{"formula": "rutile FeF2", "sg": "P42/mnm", "xc": "r2SCAN+U", "largest spin magnetic moment in an atom-centered sphere [μB]": 3.45, "average spin splitting within 1 eV below the valence band maximum [eV]": 0.014, "avg. spin splitting (CBM to CBM + 1 eV) [eV]": 0.020, "energy of the lowest competing magnetic order relative to the lowest altermagnetic order [meV per magnetic atom]": 8.9, "experimental value": "ordered moment 4 μB (for Fe, 23 K)"}
{"formula": "a-Ge–Te–Se (37 at.% Ge, 56 at.% Te and 7 at.% Se)", "xc": "r2SCAN+rVV10", "remark": "a learned potential made the glass", "vibrational specific heat (harmonic, T = 500 K) [kJ/(kg K)]": 0.237, "vibrational specific heat (harmonic, T = 600 K) [kJ/(kg K)]": 0.238}
{"formula": "Br3H2ISc2", "sg": "P3m1, No. 156", "xc": "PET-MAD-S 1.6+D3(BJ) (machine-learned potential)", "atomic volume [Å³/atom]": 20.2}
{"formula": "CsGdNi4Si4", "sg": "P4/mmm", "xc": "DFT (r2SCAN)", "ρ [g/cm3]": 5.62, "energy above the convex hull of competing phases [meV/atom]": 144, "crystal binding energy relative to isolated atoms [eV per atom]": 4.67, "density of states at the Fermi energy [per eV per atom]": 0.68}